{"compound": "Mg5Pd2Sn2", "space_group": "No. 64", "method": "r²SCAN", "ħω_p (intraband, unscreened) [eV]": 5.18, "smallest principal Drude plasma energy ħω_p [eV]": 3.62, "lowest volume plasmon energy E_p [eV]": 10.78, "localized surface plasmon resonance quality factor −ε_1/ε_2 at 633 nm": 1.1, "solar absorptance of an opaque sample [%]": 25, "luminous transmittance of a 10 nm thick film [%]": 25}
{"compound": "AgZn4Al2", "space_group": "R-3m", "method": "r²SCAN", "ħω_p (intraband, unscreened) [eV]": 8.59, "smallest principal Drude plasma energy ħω_p [eV]": 8.21, "lowest volume plasmon energy E_p [eV]": 12.23, "localized surface plasmon resonance quality factor −ε_1/ε_2 at 633 nm": 2.1, "solar absorptance of an opaque sample [%]": 12, "luminous transmittance of a 10 nm thick film [%]": 12}
{"compound": "Ca6Ag16N", "space_group": "Im-3m", "method": "r²SCAN", "ħω_p (intraband, unscreened) [eV]": 3.29, "lowest volume plasmon energy E_p [eV]": 8.26, "localized surface plasmon resonance quality factor −ε_1/ε_2 at 633 nm": 1.5, "solar absorptance of an opaque sample [%]": 27, "luminous transmittance of a 10 nm thick film [%]": 43, "average interband contribution to Im(ε) in the 800–2500 nm range": 40}
{"compound": "Sc2Ru3Ga2", "space_group": "No. 12", "method": "r²SCAN", "ħω_p (intraband, unscreened) [eV]": 2.43, "smallest principal Drude plasma energy ħω_p [eV]": 2.23, "lowest volume plasmon energy E_p [eV]": 15.20, "solar absorptance of an opaque sample [%]": 44, "luminous transmittance of a 10 nm thick film [%]": 21, "spectral extent of optical hyperbolicity [eV]": 0.00}